InCu2K3F9 in C2/m was studied in r2SCAN+U, where its energy of formation equals -2.5 eV per atom.
Within PET-MAD-S 1.6+D3(BJ) (machine-learned potential), ZnFrI3 in P6_3/mmc is found to have an energy of formation of -1.3 eV per atom.
SnCdLi2S4 in I-42m was studied in r2SCAN, where its mean electron mass equals 0.27 electron masses.
AgNi3Fe2 in P4/mmm was studied in LDA, where its volume equals 11 Å³ per atom.
Within r2SCAN and r2SCAN+rVV10, Ca(SCN)2·4H2O in P3_221 is found to have a largest Pockels coefficient of 0.95 pm/V, a largest n3r of 4.18 pm/V and a largest n3r over the permittivity along the field of 0.86 pm/V.
Within r2SCAN, the Pt 4f core level of C4H6PtS6 in P2_1/c (reference: platinum, in space group 225) is found to have a binding energy from the valence band top of 72.83 eV, a binding energy shift of 1.76 eV, an initial state part of the shift of 0.00 eV and a screening part of the shift of 1.76 eV.
VNb6Ti in Cmmm was studied in r2SCAN, where its interband ε2 (0.5 eV) equals 145, its interband ε2 (0.75 eV) equals 70, its interband ε2 (1 eV) equals 42, its interband ε2 (1.25 eV) equals 27, its interband ε2 (1.5 eV) equals 21 and its interband ε2 (2 eV) equals 18.
Within BEEF-vdW, Al7Ti in P2/m is found to have a volume of 16 Å³ per atom.
Within r2SCAN, Al5Na17O16 in Cm is found to have an energy above hull of 0.0 meV/atom, a cohesive energy of 4.32 eV/atom and a density of 2.58 g/cm³.
Within r2SCAN, SnHfY in I4/mmm is found to have a bulk modulus of 81 GPa.
Within r2SCAN+rVV10, Sn4GaInK2 in Cc (temperature: 300) is found to have a lattice thermal conductivity along c at 300 K by the Boltzmann equation in r2SCAN of 1.20 W/(m K).
An antimony-on-sodium antisite defect (SbNa) in Ba4NaSb3O12 in Im-3m (in the growth that favours it most) was studied in r2SCAN with HSE06 band edges (remark: further charges may be stable), where its formation energy with Fermi level at valence band top (charge +4) equals -8.61 eV, its formation energy with Fermi level at valence band top (charge +3) equals -6.76 eV and its formation energy with Fermi level at valence band top (charge +2) equals -5.14 eV.
Within optB86b-vdW, Ti3Pt4 in I4/mmm is found to have a computed band gap of 0.0 eV.
MgGeP2 in I-42d was studied in r2SCAN+rVV10, where its computed band gap with spin-orbit coupling equals 1.66 eV. Measurements on MgGeP2 (sphalerite, F-43m) find a band gap of 2.0 eV.
ZrSrP2O8 in P-3m1 was studied in r2SCAN, where its volume equals 14 Å³ per atom.
Within PBEsol, the (101) surface of LaCo2As2 in I4/mmm (3.7 Å film) is found to have a density of states within about 0.2 eV of the Fermi level of 0.934 states/eV per atom, a spin polarisation near the Fermi level of -67.69 % and a largest spin moment on one atom of 0.409 μB.